## Al4 Co1 Ir2 in R$\bar{3}$m
rev-vdW-DF2 results
volume of the unit cell (hexagonal axes, Z = 3): 303.1 Å³
volume per atom: 14.43 Å³

## Mo1 Ni6 Zn1 in P4/mmm
DFT (PBEsol) results
volume of the unit cell: 89.22 Å³
number of atoms in the cell: 8
volume per atom: 11.15 Å³

## ordered In$_{0.5}$Al$_{0.5}$P$_{0.5}$Sb$_{0.375}$As$_{0.125}$ in Cm
DFT (PBEsol) results
volume of the unit cell (32 atoms): 843.9 Å³
volume per atom: 26.37 Å³

## C2 Ge1 Zn1 Zr4 in P$\bar{6}$m2
DFT (PBEsol) results
volume of the unit cell (Z = 1): 131.1 Å³

## β-SiC
revTPSS results
volume of the unit cell (8 atoms): 82.72 Å³

## C4 Hf3 Ta1 in I4/mmm
BEEF-vdW results
volume of the unit cell: 194.5 Å³
number of atoms in the cell: 16
volume per atom: 12.15 Å³

## L21 TiPd$_2$Sn
OFR2 results
volume of the unit cell (Z = 4): 260.8 Å³
volume per atom: 16.30 Å³

## As1 In2 N1 in P$\bar{4}$m2
DFT (PBE) results
volume of the unit cell (Z = 1): 88.11 Å³
volume per atom: 22.03 Å³

## Bi1 K1 O2 in R$\bar{3}$m
r2SCAN meta-GGA results
volume of the unit cell (hexagonal axes): 209.0 Å³
number of formula units Z: 3
volume per atom: 17.42 Å³

## Br5 In4 Rb1 in P4/mmm
r2SCAN meta-GGA results
volume of the unit cell (10 atoms): 320.7 Å³
volume per atom: 32.07 Å³

## GaSBr in Pmmn
PBE+D3(BJ) results
volume of the unit cell (Z = 2): 137.2 Å³

## Pt6 Rh1 Ti2 in C2/m
r2SCAN meta-GGA results
volume of the unit cell: 270.0 Å³
number of formula units Z: 2

## ZrPtNi2Pd2 in Imm2
DFT-LDA results
volume of the unit cell (12 atoms): 166.4 Å³

## Mo1 Ni2 Se5 in P3m1
r²SCAN+rVV10 results
volume of the unit cell: 1212 Å³
number of formula units Z: 8

## La2TeS2 in I-42d
r²SCAN+rVV10 results
volume of the unit cell (80 atoms): 2234 Å³

## Co1 Fe1 Zr4 in I422
HSE06 hybrid DFT results
volume of the unit cell (12 atoms): 221.5 Å³

## FeAlNAs in P3m1
SCAN results
remark: not the ground state
volume of the unit cell (4 atoms): 64.20 Å³
volume per atom: 16.05 Å³

## Li$_2$Mn(SO$_4$)$_2$·2H$_2$O in P2$_1$/c
r²SCAN+U+rVV10 results
volume of the unit cell (38 atoms): 376.6 Å³

## Cd1 S3 Zn2 in Cmc2$_1$
r2SCAN meta-GGA results
volume of the unit cell: 511.9 Å³
number of formula units Z: 4

## Cr2GeC MAX phase in P63/mmc
r²SCAN+rVV10 results
volume of the unit cell: 92.88 Å³
number of atoms in the cell: 8

## RuNiCu3 in I4mm
DFT (PBE) results
volume of the unit cell: 121.8 Å³
number of atoms in the cell: 10

## Ag2 F12 Na1 Y3 in P3
r2SCAN meta-GGA results
volume of the unit cell: 225.7 Å³
number of atoms in the cell: 18

## Ag3 Al1 Sc3 Se8 in R$\bar{3}$m
r2SCAN meta-GGA results
volume of the unit cell (hexagonal axes, 45 atoms): 1018 Å³

## Li3 Mn1 O3 in P4$_2$/mnm
r2SCAN meta-GGA results
volume of the unit cell: 275.5 Å³
number of atoms in the cell: 28
volume per atom: 9.840 Å³